When CuCm4O7 (C2/m) is calculated with r²SCAN, the energy above hull is 11 meV/atom, the cohesive energy is 6.28 eV/atom, the density is 11.47 g/cm³, the net moment is 0.00 μB per formula unit and the formation energy with spin-orbit coupling is -3.020 eV/atom.

We ran vdW-DF-C09 on tetragonal BaMgTe2 (P4/mmm) and found that its bulk modulus is 39 GPa.

When monoclinic BaMn(AsO4)2 (C2/m) (evaluated at temperature T = 300 K) is calculated with r²SCAN+U, the frequency below which heat is carried (50%) is 98 cm-1 and the frequency below which heat is carried (90%) is 358 cm-1.

When MgIn2Bi (P4/mmm) is calculated with r²SCAN+rVV10, the wavelength (dip in reflectance) is 540 nm and the reflectance (dip in reflectance) is 70 %.

We ran r²SCAN + SOC on holes in tetragonal Ir2ZnB2 (I4/mmm) (remark: The undoped crystal's own electrons and holes change the coefficient by 10 μV/K or more up to 10²¹ per cm³ at 300 K, up to 10²¹ at 600 K and up to 10²¹ at 900 K, and the second set's often at heavier doping and lower temperature too. Those values hang on the overlap, and on giving electrons and holes the same relaxation time. r2SCAN can close a real gap. HSE06 gives these bands no gap) and found that its Seebeck coefficient at 300 K (doping 1e+18 per cm³) is 9 μV/K, its Seebeck coefficient at 300 K (doping 1e+19 per cm³) is 9 μV/K, its Seebeck coefficient at 300 K (doping 1e+20 per cm³) is 10 μV/K and its Seebeck coefficient at 300 K (doping 1e+21 per cm³) is 14 μV/K.

When cubic Ni4N (tetranickel nitride) (Pm-3m) ((001) in-plane biaxial strain of -2.4%) is calculated with LDA, the density of states within about 0.2 eV of the Fermi level is 1.571 states/eV per atom, the spin polarisation near the Fermi level is -26.53 %, the largest spin moment on one atom is 0.509 μB, the energy relative to the unstrained cell is 18.85 meV/atom and the mean in-plane stress, positive in tension is -13.46 GPa.

When tetragonal HfZnIn2 (P4/mmm) is calculated with r²SCAN, the states at Fermi level with spin-orbit coupling is 0.28 per eV per atom.

When P2/c LuTaO4(11-1) on P2/c InTaO4(11-1) is calculated with r²SCAN+rVV10 with HSE06 band edges, the valence offset (film less substrate) is 0.14 eV and the conduction offset (film less substrate) is 0.48 eV.

We ran r²SCAN on Ti6Pd7Al16 (Fm-3m) and found that its shear modulus is 75.7 GPa, its Young's modulus is 192 GPa, its Poisson ratio is 0.27, its density is 5.42 g/cm³, its hydrostatic bulk modulus is 136 GPa and its universal anisotropy index is 0.26.

We ran r²SCAN with HSE06 band edges on a P self-interstitial (P_i) in hexagonal trilithium phosphide (P63/mmc) (in the growth limit that most favours this defect) (remark: further charges may be stable) and found that its formation energy with Fermi level in mid gap is 1.98 eV.

When rhombohedral sulphur ((11-20) in-plane biaxial strain of -2.25%) is calculated with evGW@r²SCAN, the calculated smallest direct gap is 4.599 eV and the median energy of the optical transitions is 8.706 eV.

We ran r²SCAN on tetragonal Ti2V (I4/mmm) and found that its shear modulus is 42 GPa and its Young's modulus is 113 GPa.